Simulation summary

| crystal | space group | system | functional | remark | result |
|---|---|---|---|---|---|
| sinoite (disilicon dinitride oxide) | - | Vac_Si | HSE06 | v_Si can rearrange into a lower defect | spin magnetic moment in the 0 charge state 0 μB |
| alpha-quartz SiO2 | P3221 | C on Si's site next to Sn on Si's site | HSE06 | the host may rearrange around C_Si–Sn_Si(-2) | spin magnetic moment in the -2 charge state 0 μB |
| gallium nitride (GaN) | - | N_i–In_Ga | HSE06 | - | spin magnetic moment in the +2 charge state 1 μB; spin magnetic moment in the +1 charge state 2 μB; spin magnetic moment in the 0 charge state 1 μB |
| hafnium oxide (HfO2) | Pca21, no. 29 | Sc_Hf | HSE06 | - | spin magnetic moment in the 0 charge state 1 μB; spin magnetic moment in the -1 charge state 0 μB |